- Ba4Nb2TeO12 [R3m], interstitial Te: r²SCAN with HSE06 band edges (remark: further charges may be stable) zero phonon line (hole capture at charge +5) 2.50 eV, relaxation energy (hole capture at charge +5) 1.51 eV, mean phonon energy (hole capture at charge +5) 73 meV, lower bound on the Huang Rhys factor (hole capture at charge +5) 20.7, classical barrier to nonradiative capture (hole capture at charge +5) 0.16 eV, emission peak if radiative (hole capture at charge +5) 0.99 eV
- barium aluminum niobate (Ba<sub>2</sub>AlNbO<sub>6</sub>) [Fm-3m, No. 225], K<sub>Ba</sub> center: r²SCAN with HSE06 band edges zero phonon line (electron capture at charge 0) 4.02 eV, relaxation energy (electron capture at charge 0) 0.90 eV, mean phonon energy (electron capture at charge 0) 57 meV, lower bound on the Huang Rhys factor (electron capture at charge 0) 15.6, classical barrier to nonradiative capture (electron capture at charge 0) 2.70 eV, emission peak if radiative (electron capture at charge 0) 3.12 eV
- Mg2Ge3O8 [C2/m], O vacancy, site 8j at 0.11 0.23 0.87: r²SCAN with HSE06 band edges (remark: further charges may be stable) zero phonon line (hole capture at charge 0) 3.18 eV, relaxation energy (hole capture at charge 0) 1.52 eV, mean phonon energy (hole capture at charge 0) 53 meV, lower bound on the Huang Rhys factor (hole capture at charge 0) 28.8, classical barrier to nonradiative capture (hole capture at charge 0) 0.45 eV, emission peak if radiative (hole capture at charge 0) 1.66 eV
- Sr<sub>2</sub>Al<sub>6</sub>O<sub>11</sub> (strontium aluminum oxide) [Pnnm, No. 58], V<sub>O</sub> center, 8h site at (0.15, 0.95, 0.16): HSE06 (remark: further charges may be stable) zero phonon line (hole capture at charge +1) 3.24 eV, relaxation energy (hole capture at charge +1) 2.00 eV, mean phonon energy (hole capture at charge +1) 62 meV, classical barrier to nonradiative capture (hole capture at charge +1) 0.19 eV, emission peak if radiative (hole capture at charge +1) 1.24 eV, emission width at 300 K (hole capture at charge +1) 0.91 eV
- barium tetragermanate-type BaSi<sub>4</sub>O<sub>9</sub> [P321, No. 150], K<sub>Ba</sub> center: r²SCAN with HSE06 band edges (remark: further charges may be stable) zero phonon line (electron capture at charge 0) 5.02 eV, relaxation energy (electron capture at charge 0) 1.58 eV, mean phonon energy (electron capture at charge 0) 82 meV, lower bound on the Huang Rhys factor (electron capture at charge 0) 19.3, classical barrier to nonradiative capture (electron capture at charge 0) 1.88 eV, emission peak if radiative (electron capture at charge 0) 3.44 eV
- CaV2O6 [C2/m], O vacancy, site 4i at 0.09 0 0.73: r²SCAN with HSE06 band edges (remark: further charges may be stable) zero phonon line (electron capture at charge +2) 2.26 eV, relaxation energy (electron capture at charge +2) 1.00 eV, mean phonon energy (electron capture at charge +2) 50 meV, lower bound on the Huang Rhys factor (electron capture at charge +2) 20.0, classical barrier to nonradiative capture (electron capture at charge +2) 0.40 eV, emission peak if radiative (electron capture at charge +2) 1.26 eV
- LiGaSi<sub>2</sub>O<sub>6</sub> clinopyroxene [C2/c, No. 15], N<sub>O</sub> center, Wyckoff position 8f (0.11, 0.42, 0.14): r²SCAN with HSE06 band edges (remark: The perfect crystal gains by a distortion that a defect or a carrier set off in another calculation, so it is probably unstable at 0 K, and these numbers are for the undistorted form) zero phonon line (electron capture at charge 0) 3.81 eV, relaxation energy (electron capture at charge 0) 1.61 eV, mean phonon energy (electron capture at charge 0) 71 meV, classical barrier to nonradiative capture (electron capture at charge 0) 0.75 eV, emission peak if radiative (electron capture at charge 0) 2.20 eV, emission width at 300 K (electron capture at charge 0) 0.85 eV
- K<sub>4</sub>Na<sub>2</sub>Si<sub>6</sub>O<sub>15</sub> [C2/c, No. 15], F<sub>O</sub> center, Wyckoff position 8f (0.14, 0.11, 0.62): r²SCAN with HSE06 band edges zero phonon line (hole capture at charge -1) 4.67 eV, relaxation energy (hole capture at charge -1) 1.96 eV, mean phonon energy (hole capture at charge -1) 64 meV, lower bound on the Huang Rhys factor (hole capture at charge -1) 30.8, classical barrier to nonradiative capture (hole capture at charge -1) 0.94 eV, emission peak if radiative (hole capture at charge -1) 2.72 eV
- bixbyite lutetium oxide, V<sub>O</sub> center: HSE06 zero phonon line (hole capture at charge +1) 2.80 eV, relaxation energy (hole capture at charge +1) 1.00 eV, mean phonon energy (hole capture at charge +1) 47 meV, lower bound on the Huang Rhys factor (hole capture at charge +1) 21.5, classical barrier to nonradiative capture (hole capture at charge +1) 0.80 eV, emission peak if radiative (hole capture at charge +1) 1.80 eV
- Zn<sub>2</sub>GaPN<sub>4</sub> [I-4, No. 82], V<sub>N</sub> center: r²SCAN with HSE06 band edges (remark: further charges may be stable) zero phonon line (hole capture at charge 0) 2.46 eV, relaxation energy (hole capture at charge 0) 0.59 eV, mean phonon energy (hole capture at charge 0) 62 meV, classical barrier to nonradiative capture (hole capture at charge 0) 1.50 eV, emission peak if radiative (hole capture at charge 0) 1.88 eV, emission width at 300 K (hole capture at charge 0) 0.49 eV
- Sr<sub>2</sub>CaP<sub>2</sub> (strontium calcium phosphide) [Ibam, No. 72], Eu<sub>Ca</sub> center: r²SCAN+rVV10 with HSE06 band edges zero phonon line (electron capture at charge +1) 1.58 eV, relaxation energy (electron capture at charge +1) 0.24 eV, mean phonon energy (electron capture at charge +1) 32 meV, lower bound on the Huang Rhys factor (electron capture at charge +1) 7.5, classical barrier to nonradiative capture (electron capture at charge +1) 1.86 eV, emission peak if radiative (electron capture at charge +1) 1.34 eV
- barium hexaselenohypodiphosphate (Ba<sub>2</sub>P<sub>2</sub>Se<sub>6</sub>) [P2<sub>1</sub>/c, No. 14], V<sub>P</sub> center: r²SCAN+rVV10 with HSE06 band edges zero phonon line (hole capture at charge -1) 1.58 eV, relaxation energy (hole capture at charge -1) 0.70 eV, emission peak if radiative (hole capture at charge -1) 0.89 eV, emission width at 300 K (hole capture at charge -1) 0.45 eV
- SrCuScSe3 [P21/m], interstitial H: r²SCAN with HSE06 band edges zero phonon line (hole capture at charge -1) 0.77 eV, relaxation energy (hole capture at charge -1) 0.41 eV, mean phonon energy (hole capture at charge -1) 62 meV, lower bound on the Huang Rhys factor (hole capture at charge -1) 6.6, classical barrier to nonradiative capture (hole capture at charge -1) 0.08 eV
- KTlO<sub>2</sub> (potassium thallium oxide) [R-3m, No. 166], N<sub>O</sub> center: r²SCAN with HSE06 band edges zero phonon line (hole capture at charge -1) 1.52 eV, relaxation energy (hole capture at charge -1) 0.60 eV, mean phonon energy (hole capture at charge -1) 39 meV, lower bound on the Huang Rhys factor (hole capture at charge -1) 15.2, classical barrier to nonradiative capture (hole capture at charge -1) 0.36 eV, emission peak if radiative (hole capture at charge -1) 0.92 eV
- ZnGeAsP [Cc, No. 9], V<sub>As</sub> center: r²SCAN with HSE06 band edges (remark: further charges may be stable) zero phonon line (electron capture at charge 0) 1.01 eV, relaxation energy (electron capture at charge 0) 0.21 eV, mean phonon energy (electron capture at charge 0) 24 meV, lower bound on the Huang Rhys factor (electron capture at charge 0) 8.7, classical barrier to nonradiative capture (electron capture at charge 0) 0.76 eV, emission peak if radiative (electron capture at charge 0) 0.80 eV
- Al2CS [I-42d], Al vacancy: r²SCAN with HSE06 band edges (remark: further charges may be stable) zero phonon line (electron capture at charge +2) 1.52 eV, relaxation energy (electron capture at charge +2) 0.44 eV, mean phonon energy (electron capture at charge +2) 61 meV, lower bound on the Huang Rhys factor (electron capture at charge +2) 7.3, classical barrier to nonradiative capture (electron capture at charge +2) 0.65 eV, emission peak if radiative (electron capture at charge +2) 1.07 eV
- wurtzite-derived zinc silicon nitride, N<sub>Zn</sub> center: HSE06 zero phonon line (electron capture at charge 0) 2.46 eV, classical barrier to nonradiative capture (electron capture at charge 0) 0.04 eV
- Rb<sub>2</sub>Na<sub>3</sub>ReO<sub>6</sub> (rubidium sodium rhenium oxide) [C2/m, No. 12], Ba<sub>Rb</sub> center: r²SCAN with HSE06 band edges (remark: further charges may be stable) zero phonon line (hole capture at charge 0) 2.56 eV, relaxation energy (hole capture at charge 0) 0.84 eV, mean phonon energy (hole capture at charge 0) 73 meV, classical barrier to nonradiative capture (hole capture at charge 0) 0.88 eV, emission peak if radiative (hole capture at charge 0) 1.72 eV
- Ca<sub>4</sub>Si<sub>2</sub>O<sub>7</sub>F<sub>2</sub> [P2<sub>1</sub>/c, No. 14], Mn<sub>Ca</sub> center, Wyckoff position 4e at (0.03, 0.08, 0.32): r²SCAN with HSE06 band edges zero phonon line (electron capture at charge +1) 4.03 eV, relaxation energy (electron capture at charge +1) 2.22 eV, mean phonon energy (electron capture at charge +1) 67 meV, classical barrier to nonradiative capture (electron capture at charge +1) 0.37 eV, emission peak if radiative (electron capture at charge +1) 1.82 eV, emission width at 300 K (electron capture at charge +1) 0.98 eV
- SrCuInS<sub>3</sub> (strontium copper indium sulfide) [P2<sub>1</sub>/m, No. 11], Sn<sub>In</sub> center: r²SCAN with HSE06 band edges zero phonon line (hole capture at charge 0) 0.86 eV, classical barrier to nonradiative capture (hole capture at charge 0) 0.08 eV
- K<sub>2</sub>Ge(IO<sub>3</sub>)<sub>6</sub> [R-3, No. 148], H<sub>i</sub> center: r²SCAN with HSE06 band edges zero phonon line (hole capture at charge -1) 2.63 eV, relaxation energy (hole capture at charge -1) 0.91 eV, mean phonon energy (hole capture at charge -1) 53 meV, lower bound on the Huang Rhys factor (hole capture at charge -1) 17.2, classical barrier to nonradiative capture (hole capture at charge -1) 0.81 eV, emission peak if radiative (hole capture at charge -1) 1.72 eV
- magnesium orthotitanate (Mg<sub>2</sub>TiO<sub>4</sub>) [P4<sub>1</sub>22, No. 91], Nb<sub>Ti</sub> center: r²SCAN with HSE06 band edges zero phonon line (hole capture at charge 0) 4.26 eV, relaxation energy (hole capture at charge 0) 1.04 eV, mean phonon energy (hole capture at charge 0) 74 meV, lower bound on the Huang Rhys factor (hole capture at charge 0) 14.0, classical barrier to nonradiative capture (hole capture at charge 0) 2.50 eV, emission peak if radiative (hole capture at charge 0) 3.22 eV
- monoclinic zirconia, Fe<sub>i</sub> center: HSE06 zero phonon line (electron capture at charge +3) 3.18 eV
- Rb<sub>2</sub>Cd(SeO<sub>3</sub>)<sub>2</sub> [R-3m, No. 166], N<sub>O</sub> center: r²SCAN with HSE06 band edges zero phonon line (electron capture at charge 0) 3.10 eV, relaxation energy (electron capture at charge 0) 0.91 eV, mean phonon energy (electron capture at charge 0) 55 meV, lower bound on the Huang Rhys factor (electron capture at charge 0) 16.5, classical barrier to nonradiative capture (electron capture at charge 0) 1.32 eV, emission peak if radiative (electron capture at charge 0) 2.19 eV
- 2-manganese tetraphosphide, O<sub>P</sub> center, Wyckoff position 2i (0.3, 0.65, 0.42): r²SCAN with HSE06 band edges (remark: further charges may be stable) zero phonon line (hole capture at charge -3) 1.06 eV, relaxation energy (hole capture at charge -3) 0.10 eV, emission peak if radiative (hole capture at charge -3) 0.95 eV, emission width at 300 K (hole capture at charge -3) 0.17 eV
- Mg6TiO8 [Fm-3m], Cl on O's site, site 24e at 0.23 0 0: r²SCAN with HSE06 band edges zero phonon line (hole capture at charge 0) 4.45 eV, mean phonon energy (hole capture at charge 0) 70 meV, emission peak if radiative (hole capture at charge 0) 3.20 eV
- BaMgO<sub>2</sub> (barium magnesium oxide) [Cmcm, No. 63], V<sub>Ba</sub> center: r²SCAN with HSE06 band edges (remark: further charges may be stable) zero phonon line (electron capture at charge -1) 3.47 eV, relaxation energy (electron capture at charge -1) 0.89 eV, mean phonon energy (electron capture at charge -1) 48 meV, lower bound on the Huang Rhys factor (electron capture at charge -1) 18.4, classical barrier to nonradiative capture (electron capture at charge -1) 1.88 eV, emission peak if radiative (electron capture at charge -1) 2.58 eV
- Cs5Nb2S4Cl9 [Immm], Cs vacancy, site 2a at 0 0 0: r²SCAN+rVV10 with HSE06 band edges (remark: further charges may be stable) zero phonon line (electron capture at charge 0) 1.73 eV, relaxation energy (electron capture at charge 0) 0.53 eV, mean phonon energy (electron capture at charge 0) 32 meV, lower bound on the Huang Rhys factor (electron capture at charge 0) 16.3, classical barrier to nonradiative capture (electron capture at charge 0) 0.68 eV, emission peak if radiative (electron capture at charge 0) 1.20 eV
- wurtzite beryllium selenide, F<sub>Se</sub> center: r²SCAN with HSE06 band edges zero phonon line (hole capture at charge 0) 2.74 eV, relaxation energy (hole capture at charge 0) 0.71 eV, mean phonon energy (hole capture at charge 0) 47 meV, lower bound on the Huang Rhys factor (hole capture at charge 0) 15.3, classical barrier to nonradiative capture (hole capture at charge 0) 1.45 eV, emission peak if radiative (hole capture at charge 0) 2.03 eV
- Ba<sub>3</sub>Lu<sub>4</sub>O<sub>9</sub> (barium lutetium oxide) [R3, No. 146], F<sub>O</sub> center, Wyckoff site 9b, x = 0.0, y = 0.54, z = 0.58: r²SCAN with HSE06 band edges (remark: further charges may be stable) zero phonon line (hole capture at charge 0) 4.56 eV, relaxation energy (hole capture at charge 0) 0.73 eV, mean phonon energy (hole capture at charge 0) 40 meV, lower bound on the Huang Rhys factor (hole capture at charge 0) 18.2, classical barrier to nonradiative capture (hole capture at charge 0) 5.03 eV, emission peak if radiative (hole capture at charge 0) 3.83 eV
- Zn3Mo2O9 [P21/m], Ce on Zn's site, site 2a at 0 0 0: r²SCAN with HSE06 band edges zero phonon line (electron capture at charge +2) 2.32 eV
- zinc-blende magnesium selenide [F-43m, No. 216], H<sub>i</sub> center: r²SCAN+rVV10 with HSE06 band edges zero phonon line (electron capture at charge 0) 2.10 eV, mean phonon energy (electron capture at charge 0) 25 meV, classical barrier to nonradiative capture (electron capture at charge 0) 0.26 eV